r2SCAN + spin-orbit coupling gives monoclinic Cd2P3Cl [C2/c, no. 15] an intrinsic σ/τ at 900 K of 0.00075 ×10¹⁸ per Ω m s.
HSE06 + spin-orbit coupling predicts that YNbPd2Sn2 [Pmn21] has an intrinsic a-axis conductivity per unit relaxation time (σa/τ) at T = 300 K of 3.4e-05 ×10¹⁸ per Ω m s, an intrinsic a-axis conductivity per unit relaxation time (σa/τ) at T = 600 K of 0.030 ×10¹⁸ per Ω m s, an intrinsic a-axis conductivity per unit relaxation time (σa/τ) at T = 900 K of 0.39 ×10¹⁸ per Ω m s, an undoped conductivity σ along lattice vector b divided by scattering time τ at 300 K of 4.9e-05 ×10¹⁸ per Ω m s, an undoped conductivity σ along lattice vector b divided by scattering time τ at 600 K of 0.023 ×10¹⁸ per Ω m s and an undoped conductivity σ along lattice vector b divided by scattering time τ at 900 K of 0.23 ×10¹⁸ per Ω m s.
r2SCAN + spin-orbit coupling gives tetragonal Ag2La2O2SeS [P4mm, no. 99] an intrinsic a-axis conductivity per unit relaxation time (σa/τ) at T = 900 K of 0.00019 ×10¹⁸ per Ω m s and a relaxation-time-normalized electrical conductivity of the undoped crystal parallel to the c axis at 900 K of 0.00012 ×10¹⁸ per Ω m s.
r2SCAN + spin-orbit coupling predicts that orthorhombic Zn3HgO4 [Pmn21, no. 31] (remark: The undoped crystal's own electrons and holes change the coefficient by 10 μV/K or more up to 10¹⁹ per cm³ at 300 K, up to 10²⁰ at 600 K and up to 10²⁰ at 900 K, and the second set's often at heavier doping and lower temperature too. Those values, of which some even have their sign reversed, hang on the gap, and on giving electrons and holes the same relaxation time. r2SCAN usually makes a gap too narrow. HSE06 gives these bands a gap of 1.22 eV) has a relaxation-time-normalized electrical conductivity of the undoped crystal parallel to the c axis at 300 K of 0.19 ×10¹⁸ per Ω m s, a relaxation-time-normalized electrical conductivity of the undoped crystal parallel to the c axis at 600 K of 1.1 ×10¹⁸ per Ω m s and a relaxation-time-normalized electrical conductivity of the undoped crystal parallel to the c axis at 900 K of 2.6 ×10¹⁸ per Ω m s.
r2SCAN + spin-orbit coupling predicts that hexagonal NiZr2As2 [P63/mmc, no. 194] (remark: The undoped crystal's own electrons and holes change the coefficient by 10 μV/K or more up to 10²¹ per cm³ at 300 K, up to 10²¹ at 600 K and up to 10²¹ at 900 K, and the second set's often at heavier doping and lower temperature too. Those values, of which some even have their sign reversed, hang on the overlap, and on giving electrons and holes the same relaxation time. r2SCAN can close a real gap. HSE06 gives these bands no gap) has an intrinsic a-axis conductivity per unit relaxation time (σa/τ) at T = 300 K of 100 ×10¹⁸ per Ω m s, an intrinsic a-axis conductivity per unit relaxation time (σa/τ) at T = 600 K of 110 ×10¹⁸ per Ω m s, an intrinsic a-axis conductivity per unit relaxation time (σa/τ) at T = 900 K of 110 ×10¹⁸ per Ω m s, a relaxation-time-normalized electrical conductivity of the undoped crystal parallel to the c axis at 300 K of 100 ×10¹⁸ per Ω m s, a relaxation-time-normalized electrical conductivity of the undoped crystal parallel to the c axis at 600 K of 110 ×10¹⁸ per Ω m s and a relaxation-time-normalized electrical conductivity of the undoped crystal parallel to the c axis at 900 K of 110 ×10¹⁸ per Ω m s.
r2SCAN + spin-orbit coupling gives HPC-bismuth(III) oxide an intrinsic a-axis conductivity per unit relaxation time (σa/τ) at T = 900 K of 0.00012 ×10¹⁸ per Ω m s and a relaxation-time-normalized electrical conductivity of the undoped crystal parallel to the c axis at 900 K of 0.00012 ×10¹⁸ per Ω m s.
r2SCAN + spin-orbit coupling predicts that orthorhombic Y2GeTaN5 [Cmc21, no. 36] (remark: The undoped crystal's own electrons and holes change the coefficient by 10 μV/K or more up to 10¹⁸ per cm³ at 600 K and up to 10¹⁹ at 900 K, and the second set's often at heavier doping and lower temperature too. Those values, of which some even have their sign reversed, hang on the gap, and on giving electrons and holes the same relaxation time. r2SCAN usually makes a gap too narrow. HSE06 gives these bands a gap of 1.14 eV) has an intrinsic σ/τ at 300 K of 8.3e-06 ×10¹⁸ per Ω m s, an intrinsic σ/τ at 600 K of 0.010 ×10¹⁸ per Ω m s and an intrinsic σ/τ at 900 K of 0.14 ×10¹⁸ per Ω m s.
r2SCAN + spin-orbit coupling predicts that CuHg2BSe4 [I-4] (remark: The undoped crystal's own electrons and holes change the coefficient by 10 μV/K or more up to 10¹⁹ per cm³ at 300 K, up to 10²⁰ at 600 K and up to 10²⁰ at 900 K, and the second set's often at heavier doping and lower temperature too. Those values, of which some even have their sign reversed, hang on the gap, and on giving electrons and holes the same relaxation time. r2SCAN usually makes a gap too narrow) has an intrinsic a-axis conductivity per unit relaxation time (σa/τ) at T = 300 K of 0.45 ×10¹⁸ per Ω m s, an intrinsic a-axis conductivity per unit relaxation time (σa/τ) at T = 600 K of 1.4 ×10¹⁸ per Ω m s, an intrinsic a-axis conductivity per unit relaxation time (σa/τ) at T = 900 K of 3.1 ×10¹⁸ per Ω m s, a relaxation-time-normalized electrical conductivity of the undoped crystal parallel to the c axis at 300 K of 0.25 ×10¹⁸ per Ω m s, a relaxation-time-normalized electrical conductivity of the undoped crystal parallel to the c axis at 600 K of 0.89 ×10¹⁸ per Ω m s and a relaxation-time-normalized electrical conductivity of the undoped crystal parallel to the c axis at 900 K of 1.8 ×10¹⁸ per Ω m s.
r2SCAN + spin-orbit coupling predicts that SiAsS [P-1] has an intrinsic σ/τ at 900 K of 0.00085 ×10¹⁸ per Ω m s.
HSE06 + spin-orbit coupling predicts that hexagonal SnCuLa [P63/mmc, no. 194] has an intrinsic a-axis conductivity per unit relaxation time (σa/τ) at T = 300 K of 140 ×10¹⁸ per Ω m s, an intrinsic a-axis conductivity per unit relaxation time (σa/τ) at T = 600 K of 140 ×10¹⁸ per Ω m s, an intrinsic a-axis conductivity per unit relaxation time (σa/τ) at T = 900 K of 140 ×10¹⁸ per Ω m s, a relaxation-time-normalized electrical conductivity of the undoped crystal parallel to the c axis at 300 K of 42 ×10¹⁸ per Ω m s, a relaxation-time-normalized electrical conductivity of the undoped crystal parallel to the c axis at 600 K of 44 ×10¹⁸ per Ω m s and a relaxation-time-normalized electrical conductivity of the undoped crystal parallel to the c axis at 900 K of 49 ×10¹⁸ per Ω m s.
r2SCAN + spin-orbit coupling gives triclinic GaInZnTe2Se2 [P1, no. 1] a ratio of electrical conductivity to relaxation time along the highest-conductivity axis at 900 K without doping of 0.0012 ×10¹⁸ per Ω m s, an undoped electrical conductivity normalised by relaxation time τ (second principal axis, 900 K) of 0.00091 ×10¹⁸ per Ω m s and a relaxation-time-normalized conductivity at 900 K (undoped, third-highest principal value) of 0.00059 ×10¹⁸ per Ω m s.
HSE06 + spin-orbit coupling gives hexagonal HgKSb [P63/mmc, no. 194] an intrinsic a-axis conductivity per unit relaxation time (σa/τ) at T = 300 K of 0.025 ×10¹⁸ per Ω m s, an intrinsic a-axis conductivity per unit relaxation time (σa/τ) at T = 600 K of 0.91 ×10¹⁸ per Ω m s, an intrinsic a-axis conductivity per unit relaxation time (σa/τ) at T = 900 K of 3.6 ×10¹⁸ per Ω m s, a relaxation-time-normalized electrical conductivity of the undoped crystal parallel to the c axis at 300 K of 0.00096 ×10¹⁸ per Ω m s, a relaxation-time-normalized electrical conductivity of the undoped crystal parallel to the c axis at 600 K of 0.030 ×10¹⁸ per Ω m s and a relaxation-time-normalized electrical conductivity of the undoped crystal parallel to the c axis at 900 K of 0.098 ×10¹⁸ per Ω m s.
HSE06 + spin-orbit coupling predicts that tetragonal YB2C2 [P4/mbm, no. 127] has an intrinsic a-axis conductivity per unit relaxation time (σa/τ) at T = 300 K of 610 ×10¹⁸ per Ω m s, an intrinsic a-axis conductivity per unit relaxation time (σa/τ) at T = 600 K of 610 ×10¹⁸ per Ω m s, an intrinsic a-axis conductivity per unit relaxation time (σa/τ) at T = 900 K of 610 ×10¹⁸ per Ω m s, a relaxation-time-normalized electrical conductivity of the undoped crystal parallel to the c axis at 300 K of 600 ×10¹⁸ per Ω m s, a relaxation-time-normalized electrical conductivity of the undoped crystal parallel to the c axis at 600 K of 590 ×10¹⁸ per Ω m s and a relaxation-time-normalized electrical conductivity of the undoped crystal parallel to the c axis at 900 K of 580 ×10¹⁸ per Ω m s.
HSE06 + spin-orbit coupling gives CdZnTe2 [I-42d] an intrinsic a-axis conductivity per unit relaxation time (σa/τ) at T = 900 K of 0.00018 ×10¹⁸ per Ω m s and a relaxation-time-normalized electrical conductivity of the undoped crystal parallel to the c axis at 900 K of 0.00018 ×10¹⁸ per Ω m s.
r2SCAN + spin-orbit coupling gives monoclinic ScBiS3 [P21/m, no. 11] (remark: The undoped crystal's own electrons and holes change the coefficient by 10 μV/K or more up to 10¹⁸ per cm³ at 900 K, and the second set's often at heavier doping and lower temperature too. Those values hang on the gap, and on giving electrons and holes the same relaxation time. r2SCAN usually makes a gap too narrow. HSE06 gives these bands a gap of 1.39 eV) a ratio of electrical conductivity to relaxation time along the highest-conductivity axis at 600 K without doping of 0.00047 ×10¹⁸ per Ω m s, a ratio of electrical conductivity to relaxation time along the highest-conductivity axis at 900 K without doping of 0.022 ×10¹⁸ per Ω m s, an undoped electrical conductivity normalised by relaxation time τ (second principal axis, 600 K) of 0.00032 ×10¹⁸ per Ω m s, an undoped electrical conductivity normalised by relaxation time τ (second principal axis, 900 K) of 0.017 ×10¹⁸ per Ω m s, a relaxation-time-normalized conductivity at 600 K (undoped, third-highest principal value) of 8.6e-05 ×10¹⁸ per Ω m s and a relaxation-time-normalized conductivity at 900 K (undoped, third-highest principal value) of 0.0040 ×10¹⁸ per Ω m s.
HSE06 + spin-orbit coupling predicts that monoclinic BiP5 [P21/m, no. 11] has a ratio of electrical conductivity to relaxation time along the highest-conductivity axis at 300 K without doping of 11 ×10¹⁸ per Ω m s, a ratio of electrical conductivity to relaxation time along the highest-conductivity axis at 600 K without doping of 19 ×10¹⁸ per Ω m s, a ratio of electrical conductivity to relaxation time along the highest-conductivity axis at 900 K without doping of 28 ×10¹⁸ per Ω m s, an undoped electrical conductivity normalised by relaxation time τ (second principal axis, 300 K) of 9.1 ×10¹⁸ per Ω m s, an undoped electrical conductivity normalised by relaxation time τ (second principal axis, 600 K) of 12 ×10¹⁸ per Ω m s and an undoped electrical conductivity normalised by relaxation time τ (second principal axis, 900 K) of 17 ×10¹⁸ per Ω m s.
r2SCAN + spin-orbit coupling gives rhombohedral TeSe2 [R-3m, no. 166] (remark: The undoped crystal's own electrons and holes change the coefficient by 10 μV/K or more up to 10¹⁹ per cm³ at 300 K, up to 10²⁰ at 600 K and up to 10²⁰ at 900 K, and the second set's often at heavier doping and lower temperature too. Those values, of which some even have their sign reversed, hang on the gap, and on giving electrons and holes the same relaxation time. r2SCAN usually makes a gap too narrow. HSE06 gives these bands a gap of 0.21 eV) an intrinsic a-axis conductivity per unit relaxation time (σa/τ) at T = 300 K of 0.21 ×10¹⁸ per Ω m s, an intrinsic a-axis conductivity per unit relaxation time (σa/τ) at T = 600 K of 1.5 ×10¹⁸ per Ω m s, an intrinsic a-axis conductivity per unit relaxation time (σa/τ) at T = 900 K of 3.7 ×10¹⁸ per Ω m s, a relaxation-time-normalized electrical conductivity of the undoped crystal parallel to the c axis at 300 K of 0.21 ×10¹⁸ per Ω m s, a relaxation-time-normalized electrical conductivity of the undoped crystal parallel to the c axis at 600 K of 0.92 ×10¹⁸ per Ω m s and a relaxation-time-normalized electrical conductivity of the undoped crystal parallel to the c axis at 900 K of 1.8 ×10¹⁸ per Ω m s.
r2SCAN + spin-orbit coupling predicts that Rh2(SO4)3 [R-3] (remark: The holes are so heavy that they may hop rather than move in bands, which the calculation assumes) has an intrinsic σ/τ at 900 K of 3.3e-05 ×10¹⁸ per Ω m s.
r2SCAN + spin-orbit coupling predicts that trigonal GaGeAsSe [P3m1, no. 156] (remark: The undoped crystal's own electrons and holes change the coefficient by 10 μV/K or more up to 10¹⁸ per cm³ at 900 K, and the second set's often at heavier doping and lower temperature too. Those values hang on the gap, and on giving electrons and holes the same relaxation time. r2SCAN usually makes a gap too narrow. HSE06 gives these bands a gap of 1.10 eV) has an intrinsic σ/τ at 600 K of 0.0048 ×10¹⁸ per Ω m s and an intrinsic σ/τ at 900 K of 0.11 ×10¹⁸ per Ω m s.
HSE06 + spin-orbit coupling predicts that monoclinic ScSe2 [C2/m, no. 12] has an intrinsic σ/τ at 600 K of 0.0012 ×10¹⁸ per Ω m s and an intrinsic σ/τ at 900 K of 0.036 ×10¹⁸ per Ω m s.
r2SCAN + spin-orbit coupling predicts that monoclinic Re4Si7 [Cm, no. 8] (remark: The undoped crystal's own electrons and holes change the coefficient by 10 μV/K or more up to 10¹⁹ per cm³ at 300 K, up to 10²⁰ at 600 K and up to 10²⁰ at 900 K, and the second set's often at heavier doping and lower temperature too. Those values, of which some even have their sign reversed, hang on the overlap, and on giving electrons and holes the same relaxation time. HSE06 gives these bands a gap of 0.25 eV) has a ratio of electrical conductivity to relaxation time along the highest-conductivity axis at 300 K without doping of 5.0 ×10¹⁸ per Ω m s, a ratio of electrical conductivity to relaxation time along the highest-conductivity axis at 600 K without doping of 8.4 ×10¹⁸ per Ω m s, a ratio of electrical conductivity to relaxation time along the highest-conductivity axis at 900 K without doping of 14 ×10¹⁸ per Ω m s, an undoped electrical conductivity normalised by relaxation time τ (second principal axis, 300 K) of 3.3 ×10¹⁸ per Ω m s, an undoped electrical conductivity normalised by relaxation time τ (second principal axis, 600 K) of 7.7 ×10¹⁸ per Ω m s and an undoped electrical conductivity normalised by relaxation time τ (second principal axis, 900 K) of 12 ×10¹⁸ per Ω m s.
HSE06 + spin-orbit coupling predicts that trigonal CuMgYP2 [P3m1, no. 156] has an intrinsic σ/τ at 600 K of 0.0051 ×10¹⁸ per Ω m s and an intrinsic σ/τ at 900 K of 0.11 ×10¹⁸ per Ω m s.
HSE06 + spin-orbit coupling predicts that Hg3TeSe2 [Cc] has an intrinsic σ/τ at 300 K of 0.58 ×10¹⁸ per Ω m s, an intrinsic σ/τ at 600 K of 1.6 ×10¹⁸ per Ω m s and an intrinsic σ/τ at 900 K of 2.9 ×10¹⁸ per Ω m s.
r2SCAN + spin-orbit coupling gives hexagonal SnMgYb [P-62m, no. 189] (remark: The undoped crystal's own electrons and holes change the coefficient by 10 μV/K or more up to 10²¹ per cm³ at 300 K, up to 10²¹ at 600 K and up to 10²¹ at 900 K, and the second set's often at heavier doping and lower temperature too. Those values, of which some even have their sign reversed, hang on the overlap, and on giving electrons and holes the same relaxation time. r2SCAN can close a real gap; The holes are so heavy that they may hop rather than move in bands, which the calculation assumes) an intrinsic a-axis conductivity per unit relaxation time (σa/τ) at T = 300 K of 19 ×10¹⁸ per Ω m s, an intrinsic a-axis conductivity per unit relaxation time (σa/τ) at T = 600 K of 49 ×10¹⁸ per Ω m s, an intrinsic a-axis conductivity per unit relaxation time (σa/τ) at T = 900 K of 75 ×10¹⁸ per Ω m s, a relaxation-time-normalized electrical conductivity of the undoped crystal parallel to the c axis at 300 K of 35 ×10¹⁸ per Ω m s, a relaxation-time-normalized electrical conductivity of the undoped crystal parallel to the c axis at 600 K of 100 ×10¹⁸ per Ω m s and a relaxation-time-normalized electrical conductivity of the undoped crystal parallel to the c axis at 900 K of 150 ×10¹⁸ per Ω m s.